Calculated properties

| crystal | space group | system | theory | remark | result |
|---|---|---|---|---|---|
| K2GeF6 | P-3m1 | S on F's site | r2SCAN with HSE06 band edges | further charges may be stable | ZPL for capture of a valence-band hole (initial charge state -1) 5.52 eV; lattice relaxation energy for hole capture by the -1 charge state 1.30 eV; mean energy of the phonons coupled to hole capture by a centre of charge -1 48 meV; lower bound on the electron–phonon coupling strength (Huang–Rhys S) for hole capture at defect charge -1 26.9; classical activation barrier to radiationless hole capture at a centre of charge -1 3.42 eV; peak emission energy E_em for hole capture at charge -1 (if radiative) 4.22 eV |
| half-Heusler ZrRhSb | - | V_Zr defect | r2SCAN with HSE06 band edges | - | ZPL for capture of a valence-band hole (initial charge state -4) 0.79 eV; lattice relaxation energy for hole capture by the -4 charge state 0.12 eV; mean energy of the phonons coupled to hole capture by a centre of charge -4 17 meV; peak emission energy E_em for hole capture at charge -4 (if radiative) 0.67 eV |
| PbB4O7 | Pmn2_1 | Cl_O defect, Wyckoff site 2a, x = 0, y = 0.76, z = 0.39 | r2SCAN with HSE06 band edges | further charges may be stable | ZPL for capture of a valence-band hole (initial charge state 0) 5.17 eV; lattice relaxation energy for hole capture by the 0 charge state 1.12 eV; mean energy of the phonons coupled to hole capture by a centre of charge 0 68 meV; lower bound on the electron–phonon coupling strength (Huang–Rhys S) for hole capture at defect charge 0 16.4; classical activation barrier to radiationless hole capture at a centre of charge 0 3.68 eV; peak emission energy E_em for hole capture at charge 0 (if radiative) 4.05 eV |
| LaSi2P6 | Cmc2_1 | C_P defect, Wyckoff site 4a, x = 0, y = 0.16, z = 0.72 | r2SCAN with HSE06 band edges | - | ZPL energy for electron capture by the 0 charge state 1.03 eV; relaxation energy for electron capture in charge state 0 0.26 eV; mean phonon energy E_ph for capture of an electron by the 0 charge state 44 meV; lower bound to the Huang-Rhys S factor for electron capture at a centre in charge state 0 5.9; classical electron capture barrier ΔE_b (initial charge 0) 0.57 eV; E_em (radiative e⁻ capture, initial charge 0) 0.77 eV |
| zinc-blende AlP | F-43m | Co on Al's site | r2SCAN with HSE06 band edges | - | ZPL energy for electron capture by the 0 charge state 1.41 eV; relaxation energy for electron capture in charge state 0 0.25 eV; mean phonon energy E_ph for capture of an electron by the 0 charge state 45 meV; lower bound to the Huang-Rhys S factor for electron capture at a centre in charge state 0 5.5; classical electron capture barrier ΔE_b (initial charge 0) 1.39 eV; E_em (radiative e⁻ capture, initial charge 0) 1.17 eV |
| BaThBr6 | Pmma | Ba_i defect | r2SCAN+rVV10 with HSE06 band edges | further charges may be stable | ZPL for capture of a valence-band hole (initial charge state +1) 3.03 eV; lattice relaxation energy for hole capture by the +1 charge state 0.57 eV; mean energy of the phonons coupled to hole capture by a centre of charge +1 18 meV; lower bound on the electron–phonon coupling strength (Huang–Rhys S) for hole capture at defect charge +1 31.4; classical activation barrier to radiationless hole capture at a centre of charge +1 2.68 eV; peak emission energy E_em for hole capture at charge +1 (if radiative) 2.46 eV |
| dolomite-type BaTi(BO3)2 | - | Be_B defect | r2SCAN with HSE06 band edges | further charges may be stable; The perfect crystal gains by a distortion that a defect or a carrier set off in another calculation, so it is probably unstable at 0 K, and these numbers are for the undistorted form | ZPL energy for electron capture by the 0 charge state 3.20 eV; relaxation energy for electron capture in charge state 0 1.26 eV; mean phonon energy E_ph for capture of an electron by the 0 charge state 78 meV; lower bound to the Huang-Rhys S factor for electron capture at a centre in charge state 0 16.2; classical electron capture barrier ΔE_b (initial charge 0) 0.75 eV; E_em (radiative e⁻ capture, initial charge 0) 1.94 eV |
| AuAlSe2 | Ibam | H_i defect | r2SCAN+rVV10 with HSE06 band edges | further charges may be stable | ZPL energy for electron capture by the +1 charge state 1.12 eV; relaxation energy for electron capture in charge state +1 0.11 eV; E_em (radiative e⁻ capture, initial charge +1) 1.01 eV; PL FWHM (300 K, electron capture, initial charge +1) 0.17 eV |
| AlN | - | O_i defect | r2SCAN with HSE06 band edges | - | ZPL for capture of a valence-band hole (initial charge state -2) 2.92 eV; lattice relaxation energy for hole capture by the -2 charge state 1.26 eV; peak emission energy E_em for hole capture at charge -2 (if radiative) 1.66 eV; spectral width of the emission at T = 300 K (h⁺ capture, initial q = -2) 0.69 eV |
| RuPS | P2_1/c | Cl_S defect | r2SCAN with HSE06 band edges | - | ZPL for capture of a valence-band hole (initial charge state 0) 0.78 eV; lattice relaxation energy for hole capture by the 0 charge state 0.19 eV; mean energy of the phonons coupled to hole capture by a centre of charge 0 34 meV; lower bound on the electron–phonon coupling strength (Huang–Rhys S) for hole capture at defect charge 0 5.6; classical activation barrier to radiationless hole capture at a centre of charge 0 0.45 eV; peak emission energy E_em for hole capture at charge 0 (if radiative) 0.59 eV |
| BaCO3 | Pmmn | Ba vacancy | r2SCAN with HSE06 band edges | - | ZPL energy for electron capture by the -1 charge state 4.77 eV; relaxation energy for electron capture in charge state -1 1.30 eV; mean phonon energy E_ph for capture of an electron by the -1 charge state 85 meV; classical electron capture barrier ΔE_b (initial charge -1) 2.33 eV; E_em (radiative e⁻ capture, initial charge -1) 3.48 eV; PL FWHM (300 K, electron capture, initial charge -1) 0.81 eV |
| C-type Dy2O3 | - | Sb_Dy defect, Wyckoff site 8a, x = 0, y = 0, z = 0 | r2SCAN with HSE06 band edges | - | ZPL energy for electron capture by the +1 charge state 2.74 eV; relaxation energy for electron capture in charge state +1 1.08 eV; mean phonon energy E_ph for capture of an electron by the +1 charge state 55 meV; lower bound to the Huang-Rhys S factor for electron capture at a centre in charge state +1 19.6; E_em (radiative e⁻ capture, initial charge +1) 1.66 eV |
| C11H10Cu2I2N2S | P-1 | H vacancy, site 2i at 0.02 0.3 0.03 | r2SCAN+rVV10 with HSE06 band edges | further charges may be stable | ZPL energy for electron capture by the 0 charge state 1.47 eV; relaxation energy for electron capture in charge state 0 1.42 eV; mean phonon energy E_ph for capture of an electron by the 0 charge state 56 meV; classical electron capture barrier ΔE_b (initial charge 0) 0.00 eV |
| CaFe2O4-type SrIn2O4 | - | V_In defect, on the 4c site with fractional coordinates (0.07, 0.25, 0.39) | DFT-HSE06 | - | ZPL energy for electron capture by the -2 charge state 1.61 eV; relaxation energy for electron capture in charge state -2 1.09 eV; mean phonon energy E_ph for capture of an electron by the -2 charge state 47 meV; lower bound to the Huang-Rhys S factor for electron capture at a centre in charge state -2 23.3; classical electron capture barrier ΔE_b (initial charge -2) 0.06 eV |
| Cs2Te2 | Pbam | F_Te defect | r2SCAN+rVV10 with HSE06 band edges | - | ZPL energy for electron capture by the 0 charge state 1.04 eV; relaxation energy for electron capture in charge state 0 0.43 eV; mean phonon energy E_ph for capture of an electron by the 0 charge state 9 meV; lower bound to the Huang-Rhys S factor for electron capture at a centre in charge state 0 50.0; classical electron capture barrier ΔE_b (initial charge 0) 0.21 eV; E_em (radiative e⁻ capture, initial charge 0) 0.61 eV |
| HfTiO4 | I4_1/a | Ti_Hf defect | r2SCAN with HSE06 band edges | - | ZPL for capture of a valence-band hole (initial charge state -1) 3.70 eV; lattice relaxation energy for hole capture by the -1 charge state 0.64 eV; mean energy of the phonons coupled to hole capture by a centre of charge -1 79 meV; lower bound on the electron–phonon coupling strength (Huang–Rhys S) for hole capture at defect charge -1 8.1; peak emission energy E_em for hole capture at charge -1 (if radiative) 3.06 eV |